First-principles data

MACE-MPA-0 (machine-learned potential) predicts that AgCu2In [F-43m] has a unit cell volume (16 atoms) of 256.2 Å³.

r²SCAN gives cubic NbRhSb [F-43m, No. 216] a volume of the unit cell (12 atoms) of 237.2 Å³.